* Mg2 O1 S1 (space group No. 59): DFT-r2SCAN enthalpy of formation -2.27 eV/atom
* Ag2 La1 Mg5 (space group No. 71): DFT-r2SCAN enthalpy of formation -0.17 eV/atom
* Mg2Y3In (space group P-3m1): r2SCAN+SOC enthalpy of formation -0.34 eV/atom
* TiTaSe4 (space group P2/m): r2SCAN+rVV10 enthalpy of formation -1.12 eV/atom
* Cu2 Hg1 Pb1 S1 Se3 (space group No. 8): DFT-PBEsol enthalpy of formation -0.20 eV/atom
* Mg1 Ni1 Ti1 (space group No. 129): PET-OMat-S (machine-learned potential) enthalpy of formation -0.26 eV/atom
* Cu1 Ga3 Ti12 (space group No. 123): DFT-r2SCAN enthalpy of formation -0.25 eV/atom
* Br1 In1 Sb2 Se4 (space group No. 12): r2SCAN0 enthalpy of formation -0.53 eV/atom